Computed values

- rhombohedral Zn$_3$S$_2$Se (R3m, no. 160): r²SCAN volume of the unit cell (hexagonal axes) 370.6 Å³, number of atoms in the cell 18
- tetragonal Ba$_2$MgZn$_3$Sn$_4$ (P-4m2, no. 115): r²SCAN volume of the unit cell 264.1 Å³, number of formula units Z 1
- tetragonal In$_2$S$_2$Te (I4$_1$md, no. 109): LDA volume of the unit cell 590.4 Å³, number of atoms in the cell 20, volume per atom 29.52 Å³
- tetragonal ZrAg$_5$ (P4/mmm, no. 123): MACE-MPA-0 (machine-learned potential) volume of the unit cell 112.7 Å³, number of atoms in the cell 6, volume per atom 18.79 Å³